Calculated properties

| crystal | space group | method | remark | result |
|---|---|---|---|---|
| tetragonal I6 N4 O5 Y4 Zr4 | No. 115 | r2SCAN+rVV10 | - | total magnetic moment 0.00 μB per formula unit |
| cubic La1 P12 Ru4 | No. 204 | BEEF-vdW | - | total magnetic moment 0.00 μB per formula unit |
| YInS3 | P21/m | HSEsol | - | total magnetic moment 0.00 μB per formula unit |
| tetragonal Cr1 Hf2 N3 | No. 139 | GGA-PBEsol | another spin order may be lower | total magnetic moment 2.38 μB/formula unit |
| hexagonal Rh6 Sb4 Tl1 | No. 187 | r2SCAN meta-GGA | - | magnetic moment 0.00 μB/formula unit |
| orthorhombic Co3 Ni2 P3 Ru1 | No. 38 | DFT-LDA | - | total spin moment 0.00 μB per formula unit |
| orthorhombic Co3 Cs2 S4 | No. 72 | r2SCAN meta-GGA | - | magnetic moment 0.00 μB/formula unit |
| rhombohedral Nb1 O2 Ti1 | No. 166 | r2SCAN+U | - | net magnetic moment 0.39 μB per formula unit |
| tetragonal Cr1 Fe1 Li2 O4 | No. 119 | r2SCAN+U | - | net moment per formula unit 0.00 μB |
| LaCoGe3 | I4mm | HSEsol | - | total magnetic moment 0.00 μB per formula unit |
| monoclinic O6 Sr3 Tc1 | No. 14 | r2SCAN meta-GGA | the magnetic order is undecided | net moment per formula unit 1.0 μB |
| hexagonal B2 Dy1 Fe3 | No. 191 | GGA-PBEsol | doubtful: a reported test of magnetic order or of stability may not show what is said of it; another spin order may be lower | total magnetic moment 7.30 μB per formula unit |
| MnS2 | P42/mnm | r2SCAN+SOC | - | total spin moment 0.00 μB per formula unit |
| Pb2NiWO6 | Fm-3m | WC | other calculations of this phase find no net moment | net magnetic moment 2.0 μB/formula unit |
| monoclinic Fe1 O4 Sb1 | No. 5 | GGA-PBEsol | - | total moment μ_tot 0.00 μB per formula unit |
| orthorhombic K2 Se3 | No. 18 | r2SCAN meta-GGA | - | magnetic moment per formula unit 0.00 μB |
| ZnAl2O4 spinel | Fd-3m | r2SCAN0 | - | total moment μ_tot 0.00 μB per formula unit |
| tetragonal Cu5 Se3 Tl1 | No. 123 | r2SCAN meta-GGA | - | net magnetic moment 0.00 μB per formula unit |
| tetragonal Co1 Mn4 Ni4 Pt1 | No. 83 | GGA-PBEsol | not the ground state | magnetic moment 15.89 μB per formula unit |
| hexagonal Al3 Ge2 Mn1 Y3 | No. 189 | MS0 | not the ground state | total magnetic moment per formula unit 2.26 μB |
| FePt | R-3m | GGA-PBE | - | net magnetic moment 3.16 μB per formula unit |
| monoclinic Nb2 O11 Sr1 V2 | No. 8 | r2SCAN+U | - | total magnetic moment 0.00 μB per formula unit |
| orthorhombic Mn1 Ta1 | No. 65 | DFT-LDA | - | total spin moment per formula unit 0.35 μB |
| hexagonal Ag1 As3 Ba1 K1 Mg2 | No. 186 | GGA-PBEsol | - | total magnetic moment per formula unit 0.00 μB |